{"compound": "rhombohedral Al₂Ga₃As₄Sb", "space_group": "R3m", "method": "HSE03", "unit cell volume (hexagonal axes) [Å³]": 725.3, "number of formula units Z": 3, "volume per atom [Å³]": 24.18}
{"compound": "orthorhombic Ga₅PtBa₂", "space_group": "Cmcm", "method": "DFT-r2SCAN", "unit cell volume [Å³]": 764.8, "number of formula units Z": 4, "volume per atom [Å³]": 23.90}
{"compound": "Sr6ScGa(BO3)6", "space_group": "R-3", "method": "DFT-r2SCAN", "unit cell volume (hexagonal axes, 96 atoms) [Å³]": 1141}
{"compound": "MgZn5O6", "space_group": "P-3m1", "method": "r2SCAN+D3(BJ)-ATM", "unit cell volume (Z = 1) [Å³]": 114.9}
{"compound": "thortveitite-type In₂Si₂O₇", "method": "DFT-r2SCAN", "unit cell volume (Z = 2) [Å³]": 264.7}
{"compound": "MnO", "space_group": "Cmc21", "method": "DFT-HSE06", "remark": "doubtful: it relaxed to a cell whose proportions differ from the given one's by over 8%", "unit cell volume (Z = 4) [Å³]": 105.5, "volume per atom [Å³]": 13.19}
{"compound": "monoclinic Ti₃BaO₇", "space_group": "P2₁/m", "method": "DFT-r2SCAN", "unit cell volume [Å³]": 277.9, "number of atoms in the cell": 22}
{"compound": "monoclinic Li₄Cs₄SeS₃", "space_group": "Cm", "method": "DFT-HSE06", "unit cell volume [Å³]": 873.8, "number of formula units Z": 2}
{"compound": "orthorhombic MnNb₂TiP₂", "space_group": "Pmn2₁", "method": "DFT-PBEsol", "unit cell volume [Å³]": 165.3, "number of atoms in the cell": 12}
{"compound": "orthorhombic PbSi₃CGe₃", "space_group": "Pmm2", "method": "DFT (LDA)", "unit cell volume [Å³]": 158.3, "number of formula units Z": 1}
{"compound": "hexagonal Mo₃TiN₄", "space_group": "P6̄m2", "method": "DFT-PBEsol", "unit cell volume [Å³]": 77.71, "number of formula units Z": 1}
{"compound": "monoclinic Ge₅Sb₂Te₅", "space_group": "Cm", "method": "r2SCAN+D4", "unit cell volume [Å³]": 681.4, "number of formula units Z": 2}
{"compound": "orthorhombic GaSc₃YN₅", "space_group": "Imm2", "method": "DFT-r2SCAN", "unit cell volume (20 atoms) [Å³]": 236.1, "volume per atom [Å³]": 11.80}
{"compound": "ZrRhCuIn", "space_group": "F-43m", "method": "DFT-PBEsol", "unit cell volume [Å³]": 263.1, "number of formula units Z": 4, "volume per atom [Å³]": 16.44}
{"compound": "trigonal Al₂Mg₂S₃Te₂", "space_group": "P3̄m1", "method": "BEEF-vdW", "unit cell volume (Z = 1) [Å³]": 228.0}
{"compound": "rhombohedral Ga₄In₃PAs₆", "space_group": "R3m", "method": "PET-OMat-S (machine-learned potential)", "unit cell volume (hexagonal axes) [Å³]": 1087, "number of formula units Z": 3}
{"compound": "beta-GaS", "space_group": "P6₃/mmc", "method": "DFT-PBEsol", "unit cell volume (8 atoms) [Å³]": 176.7}
{"compound": "tetragonal OsBa₂As₂", "space_group": "I4/mmm", "method": "MACE-MPA-0 (machine-learned potential)", "unit cell volume [Å³]": 332.1, "number of formula units Z": 2}
{"compound": "hexagonal ZnZr₃", "space_group": "P6₃/mmc", "method": "MACE-MPA-0 (machine-learned potential)", "unit cell volume [Å³]": 164.5, "number of formula units Z": 2}
{"compound": "tetragonal GaCd₂AgS₄", "space_group": "I4̄", "method": "HSEsol", "unit cell volume (Z = 2) [Å³]": 363.8, "volume per atom [Å³]": 22.74}
{"compound": "In2PSb", "space_group": "C222", "method": "DFT-PBEsol", "unit cell volume [Å³]": 191.3, "number of formula units Z": 2}
{"compound": "trigonal BiLa₂I₂", "space_group": "P3̄m1", "method": "r2SCAN+rVV10", "unit cell volume (5 atoms) [Å³]": 200.5}
{"compound": "Sc5AsS4", "space_group": "Immm", "method": "r2SCAN+SOC", "unit cell volume (20 atoms) [Å³]": 365.0}
{"compound": "tetragonal Rh₁₄FeNb", "space_group": "P4/mmm", "method": "DFT-r2SCAN", "unit cell volume [Å³]": 221.9, "number of formula units Z": 1}